First-principles data

SrInGeH [No. 156] by HISS → unit cell volume 87.33 Å³, number of atoms in the cell 4, volume per atom 21.83 Å³
SrAuSi (strontium gold silicide) [No. 187] by r2SCAN → cell volume V (3 atoms) 73.65 Å³, volume per atom 24.55 Å³